Computed values

Calculations on Ti4Nb4C5N3 in R-3m with DFT-r2SCAN yield a unit cell volume (hexagonal axes) of 503.0 Å³ and a number of atoms in the cell of 48.
Calculations on lanthanum tritelluride in Cmcm with rev-vdW-DF2 yield a unit cell volume (Z = 4) of 513.8 Å³.